Calculated properties

formula, symmetry, system, method, result
Au4RhY5, P4/mmm, "(110) slab, film thickness 7.5 Å", GGA-PBEsol, work function φ 3.38 eV
CaPt4Si4Y, P4mm, -, r²SCAN, shear modulus G 35.1 GPa; E 97.9 GPa; transverse contraction ratio 0.39; density 9.82 g/cm³; bulk modulus B 150 GPa; universal anisotropy 5.4